compound, symmetry, theory, theoretical least direct gap [eV]
K2NaAlAs2, Ibam, HSE06, 2.17